Simulation summary

r2SCAN+rVV10 predicts that C₉H₁₂Cl₂NO₄P in P1̄, #2 has a nearest-neighbour bond length d(H–O) of 1.00 angstrom, a nearest-neighbour bond length d(C–H) of 1.08 angstrom, a nearest-neighbour bond length d(C–N) of 1.31 angstrom, a nearest-neighbour bond length d(C–O) of 1.33 angstrom, a distance between nearest carbon atoms of 1.37 angstrom and a nearest-neighbour bond length d(P–O) of 1.48 angstrom. DFT (r2SCAN) gives MnIr4Ga3 in Pmmm a nearest-neighbour bond length d(Ir–Ga) of 2.57 angstrom and a nearest-neighbour bond length d(Mn–Ir) of 2.62 angstrom. DFT (r2SCAN) gives Ag₇Sb in Fm3̄m, #225 a distance between nearest silver atoms of 2.96 angstrom and a nearest-neighbour bond length d(Ag–Sb) of 2.96 angstrom. DFT (r2SCAN) predicts that Zn₄TaZr₅ in P4/mmm, #123 has a nearest-neighbour bond length d(Zr–Zn) of 2.88 angstrom and a nearest-neighbour bond length d(Zr–Ta) of 2.98 angstrom. DFT (r2SCAN) gives NbPt9In2 in P4/mmm a nearest-neighbour bond length d(Nb–Pt) of 2.76 angstrom, a distance between nearest platinum atoms of 2.76 angstrom and a nearest-neighbour bond length d(Pt–In) of 2.81 angstrom. DFT (r2SCAN) gives Al₂Ta₃C in P4₁32, #213 a nearest-neighbour bond length d(Ta–C) of 2.21 angstrom and a distance between nearest aluminum atoms of 2.61 angstrom. r2SCAN+rVV10 predicts that EuTl₂P₂S₇ in P1̄, #2 has a nearest-neighbour bond length d(P–S) of 2.01 angstrom, a nearest-neighbour bond length d(Eu–S) of 2.88 angstrom and a nearest-neighbour bond length d(Tl–S) of 3.17 angstrom. DFT (r2SCAN) gives Rh₇Si in Fm3̄m, #225 a distance between nearest rhodium atoms of 2.67 angstrom and a nearest-neighbour bond length d(Rh–Si) of 2.67 angstrom.